{"compound": "Zn2SSe", "space_group": "#160", "method": "PBEsol", "volume of the conventional unit cell (hexagonal axes) [Å³]": 248.6, "number of atoms in the cell": 12}
{"compound": "SrIr2SnSi", "space_group": "#129", "method": "r²SCAN", "volume of the conventional unit cell (10 atoms) [Å³]": 194.8}
{"compound": "beta-sodium ferrite", "method": "PBEsol", "volume of the conventional unit cell [Å³]": 213.1, "number of formula units Z": 4}
{"compound": "HfAl4C5", "space_group": "#166", "method": "PBEsol", "volume of the conventional unit cell (hexagonal axes) [Å³]": 305.8, "number of formula units Z": 3, "volume per atom [Å³]": 10.19}
{"compound": "beta-gallium(III) selenide", "space_group": "#9", "method": "rev-vdW-DF2", "volume of the conventional unit cell (Z = 4) [Å³]": 501.8, "volume per atom [Å³]": 25.09}
{"compound": "PtNi3Si4", "space_group": "#65", "method": "PBEsol", "volume of the conventional unit cell [Å³]": 189.2, "number of atoms in the cell": 16}
{"compound": "rhombohedral PZO", "space_group": "#160", "method": "PBEsol", "volume of the conventional unit cell (hexagonal axes) [Å³]": 217.2, "number of atoms in the cell": 15, "volume per atom [Å³]": 14.48}
{"compound": "Y3ZnS2", "space_group": "Immm", "method": "r²SCAN", "volume of the conventional unit cell (Z = 2) [Å³]": 268.6, "volume per atom [Å³]": 22.38}
{"compound": "Sb5O6Cl3", "space_group": "#167", "method": "HSE06", "volume of the conventional unit cell (hexagonal axes, Z = 6) [Å³]": 1720, "volume per atom [Å³]": 20.48}
{"compound": "Ti5Mo2Rh", "space_group": "#55", "method": "r²SCAN", "volume of the conventional unit cell [Å³]": 253.9, "number of atoms in the cell": 16}
{"compound": "SrZnSi", "space_group": "P63/mmc", "method": "HSE06", "volume of the conventional unit cell [Å³]": 144.7, "number of formula units Z": 2}
{"compound": "B6PAs3Sb2", "space_group": "P3m1", "method": "GAM", "volume of the conventional unit cell (Z = 1) [Å³]": 176.8}